Simulation summary

Er3Rh4Ge13 (space group Pm-3n) was studied in r²SCAN, where its formation energy from the elements equals -0.5 eV atom⁻¹.
Within r²SCAN, LaInWO6 (space group P-31c) is found to have an ε(0) of 39.